Computed values

r²SCAN+U run on Ca8AlCr7F40 [P-1] (remark: the magnetic order is undecided) finished: magnetic moment per formula unit = 3.00 μB
r²SCAN run on CuPdO2 [Pmmm] finished: magnetic moment per formula unit = 0.00 μB
PBEsol+SOC run on GaNiPdPt [Pmmm, #47] finished: magnetic moment per formula unit = 0.40 μB
r²SCAN run on GaIn3N4 [I-42m, #121] finished: magnetic moment per formula unit = 0.00 μB
r²SCAN run on Zr2GeAs3 [Pmc21, #26] finished: magnetic moment per formula unit = 0.00 μB
r²SCAN+rVV10 run on Sr2PaNpS6 [P21/c] finished: magnetic moment per formula unit = 4.0 μB
r²SCAN+rVV10 run on Sn7Fe7F34 [C2/m, #12] (remark: not the ground state) finished: magnetic moment per formula unit = 34.00 μB
r²SCAN+D4 run on Ge4Te3Se [P-1, #2] finished: magnetic moment per formula unit = 0.00 μB
r²SCAN+U run on VSbO5 [P41212, #92] finished: magnetic moment per formula unit = 0.00 μB
r²SCAN run on CsMgBi [P63/mmc] finished: magnetic moment per formula unit = 0.00 μB
PBEsol run on NpAsTe [P4/nmm, #129] (remark: other calculations of this phase find no net moment) finished: magnetic moment per formula unit = 3.57 μB
r²SCANh run on MgSnO3 [C2/m] finished: magnetic moment per formula unit = 0.00 μB
r²SCANh run on double perovskite CaBa2TeO6 finished: magnetic moment per formula unit = 0.00 μB
r²SCAN run on Cr2Sr4C [I41/amd, #141] (remark: not the ground state) finished: magnetic moment per formula unit = 11.02 μB
HSE06 run on AlPO4 [C222, #21] finished: magnetic moment per formula unit = 0.00 μB
r²SCAN run on RhLa2SiP [P4/nmm, #129] finished: magnetic moment per formula unit = 0.00 μB